Simulation summary

At the vdW-DF-cx level, Al3Ni2 [P4/mmm] shows a unit-cell volume of 129.5 Å³, a number of atoms in the cell of 10 and a volume per atom of 12.95 Å³. At the r2SCAN level, Mg2CaI6 [P-31m] shows a unit cell volume of 330.5 Å³, a number of formula units Z of 1 and a volume per atom of 36.72 Å³. At the PET-OMAD-S (machine-learned potential) level, PbSiGeSn [Pmm2] shows a unit cell volume (4 atoms) of 116.4 Å³. According to r2SCAN, SnSi10N14 [P2_1/m] has a volume of the conventional unit cell (50 atoms) of 593.5 Å³ and a volume per atom of 11.87 Å³. At the r2SCAN level, Zn2AuBa [R3m] shows a cell volume V (hexagonal axes, 12 atoms) of 303.5 Å³ and a volume per atom of 25.29 Å³. At the r2SCAN level, Sn4CuAuCo2 [P-3m1] shows a unit cell volume (8 atoms) of 147.3 Å³. At the r2SCAN level, Cu2SrAsSb [P4/nmm] shows a unit cell volume of 205.4 Å³ and a number of formula units Z of 2. At the PET-OMat-S (machine-learned potential) level, HgZnPd12Fe2 [I4/mmm] shows a cell volume of 487.8 Å³, a number of formula units Z of 2 and a volume per atom of 15.24 Å³. At the r2SCAN level, Zn5Ag5La2 [Pmmm] shows a volume of the unit cell (12 atoms) of 234.2 Å³. According to LDA, Zn2SrPAs [P3m1] has a unit cell volume (5 atoms) of 100.6 Å³. According to PET-OMat-S (machine-learned potential), Cd3Hg2S2Te3 [Cm] has a volume of the unit cell (20 atoms) of 644.2 Å³ and a volume per atom of 32.21 Å³. At the r2SCAN level, LiScRu2O6 [Pmc21] shows a unit cell volume (Z = 2) of 200.3 Å³ and a volume per atom of 10.02 Å³. According to r2SCAN, IrScS3 [R-3] has a volume of the conventional unit cell (hexagonal axes, 30 atoms) of 557.1 Å³. According to CHGNet 0.3.0+D3(BJ) (machine-learned potential), YKS2 [R-3m] has a unit cell volume (hexagonal axes, Z = 3) of 302.9 Å³. At the r2SCAN level, Ag2Au3 [C2/m] shows a volume of the conventional unit cell of 174.2 Å³, a number of atoms in the cell of 10 and a volume per atom of 17.42 Å³. According to r2SCAN+rVV10, CrCaSb [P4/nmm] has a cell volume of 146.8 Å³, a number of atoms in the cell of 6 and a volume per atom of 24.46 Å³. At the SevenNet-l3i5 (machine-learned potential) level, Al2Cu4Y [I4/mmm] shows a unit cell volume (Z = 2) of 210.8 Å³. At the PBEsol level, ScTiBr6 [R-3] shows a unit cell volume (hexagonal axes, Z = 3) of 644.6 Å³ and a volume per atom of 26.86 Å³. At the PBEsol level, BiCuPdO [P4/nmm] shows a conventional cell volume (Z = 2) of 145.0 Å³. According to r2SCAN+rVV10, IrMo2 [Cmcm] has a unit cell volume (12 atoms) of 180.6 Å³ and a volume per atom of 15.05 Å³. At the Tersoff (force field) level, wurtzite ZnO [P63mc] shows a unit cell volume (Z = 2) of 47.17 Å³. At the PBE+U level, CrAgLi2F6 [P2_1/c] shows a volume of the conventional unit cell of 245.4 Å³ and a number of atoms in the cell of 20. At the HISS level, AlFe3Mn2S8 [R-3m] shows a unit cell volume (hexagonal axes, 42 atoms) of 795.6 Å³. According to r2SCAN, InZn3Co8Mn4 [Pm-3m] (remark: doubtful) has a unit cell volume of 195.5 Å³ and a number of atoms in the cell of 16.